First-principles data

Within r2SCAN+rVV10, SrEuI2F2 (P4mm) is found to have a net moment μ_net of the free-standing layer of 7 μB per formula unit, a monolayer thickness between outermost atomic centers of 5.97 Å, a layer strain upon isolation from the bulk of -0.8 %, a d_interlayer (bulk) of 8.78 Å and a nearest atom-pair distance across the interlayer gap of 4.19 Å.
rhombohedral CoMn₃O₈ (R3̄m, no. 166) was studied in r2SCAN+U+rVV10, where its net moment μ_net of the free-standing layer equals 10 μB per formula unit, its monolayer thickness between outermost atomic centers equals 1.90 Å, its layer strain upon isolation from the bulk equals -0.2 %, its d_interlayer (bulk) equals 4.40 Å and its nearest atom-pair distance across the interlayer gap equals 3.00 Å.
CoIrCl6 (P1) was studied in r2SCAN+U+rVV10, where its net moment μ_net of the free-standing layer equals 2 μB per formula unit, its monolayer thickness between outermost atomic centers equals 2.73 Å, its d_interlayer (bulk) equals 5.62 Å and its nearest atom-pair distance across the interlayer gap equals 3.48 Å.
Within r2SCAN+rVV10, monoclinic Mn₂TaSe₆ (C2/m, no. 12) is found to have a net moment μ_net of the free-standing layer of 6.87 μB per formula unit, a monolayer thickness between outermost atomic centers of 3.07 Å, a d_interlayer (bulk) of 5.98 Å and a nearest atom-pair distance across the interlayer gap of 3.61 Å.